r²SCAN+rVV10 predicts that YB (Cmcm) has a resistivity times mean free path along worst axis of 17.2 ×10⁻¹⁶ Ω m².
r2SCAN gives Mg4Rh2In3 (C2/m) a resistivity times mean free path along worst axis of 18.9 ×10⁻¹⁶ Ω m².
r2SCAN gives La₆PdZn₂ (P-62m) a resistivity times mean free path along worst axis of 35.0 ×10⁻¹⁶ Ω m² and a spin polarisation of current of 9 %.
r2SCAN predicts that Pt₉Al₂Sb (P4/mmm) has a resistivity times mean free path along worst axis of 31.5 ×10⁻¹⁶ Ω m².
r2SCAN gives strontium digermanide (SrGe₂) (P6₃mc) a resistivity times mean free path along worst axis of 203 ×10⁻¹⁶ Ω m².
r2SCAN gives HfPtAu (P4/nmm) a resistivity times mean free path along worst axis of 26.8 ×10⁻¹⁶ Ω m².
r²SCAN+rVV10 gives Y₄Se₂S (R-3m) a resistivity times mean free path along worst axis of 26.7 ×10⁻¹⁶ Ω m² and a spin polarisation of current of -18 %.
r2SCAN predicts that Y2PdAu (Amm2) has a resistivity times mean free path along worst axis of 24.8 ×10⁻¹⁶ Ω m².
r2SCAN gives ScAu₂Ga (P6₃/mmc) a resistivity times mean free path along worst axis of 18.5 ×10⁻¹⁶ Ω m².
r2SCAN predicts that Pd₉CuBi₂ (P4/mmm) has a resistivity times mean free path along worst axis of 22.0 ×10⁻¹⁶ Ω m².
r2SCAN predicts that Y5PtCu4 (P4/mmm) has a resistivity times mean free path along worst axis of 18.6 ×10⁻¹⁶ Ω m².
r2SCAN predicts that Ba₃Lu₂TcO₉ (P-3m1) has a resistivity times mean free path along worst axis of 996 ×10⁻¹⁶ Ω m² and a spin polarisation of current of 100 %.
r2SCAN predicts that Ti2Pd3Pt (Cmmm) has a resistivity times mean free path along worst axis of 28.5 ×10⁻¹⁶ Ω m² and a spin polarisation of current of 2 %.
r2SCAN gives La₆PdAu (I4/mmm) a resistivity times mean free path along worst axis of 19.1 ×10⁻¹⁶ Ω m².
r2SCAN predicts that Pt5Zn2Ge (Pbam) has a resistivity times mean free path along worst axis of 40.4 ×10⁻¹⁶ Ω m².
r2SCAN predicts that Co2NiAl3 (P4/mmm) has a resistivity times mean free path along worst axis of 14.3 ×10⁻¹⁶ Ω m².
r²SCAN+rVV10 predicts that TiNiBi (Pmma) has a resistivity times mean free path along worst axis of 102 ×10⁻¹⁶ Ω m².
r2SCAN gives BaPt₂In₃ (C2/m) a resistivity times mean free path along worst axis of 60.5 ×10⁻¹⁶ Ω m².
r2SCAN predicts that ScTi₂NbN₄ (P2/m) has a resistivity times mean free path along worst axis of 10.7 ×10⁻¹⁶ Ω m².
r2SCAN gives BiZnF₆ (P-31c) a resistivity times mean free path along worst axis of 42.7 ×10⁻¹⁶ Ω m² and a spin polarisation of current of -9 %.
r2SCAN gives Mg₈Sn (I4/mmm) a resistivity times mean free path along worst axis of 12.5 ×10⁻¹⁶ Ω m².
r2SCAN gives Ba8Pd2PtAu (P2/m) a resistivity times mean free path along worst axis of 64.8 ×10⁻¹⁶ Ω m².
r2SCAN gives EuMoO4 (I41/a) a resistivity times mean free path along worst axis of 669 ×10⁻¹⁶ Ω m² and a spin polarisation of current of 100 %.
r2SCAN predicts that MgHfPt (P4/nmm) has a resistivity times mean free path along worst axis of 22.9 ×10⁻¹⁶ Ω m².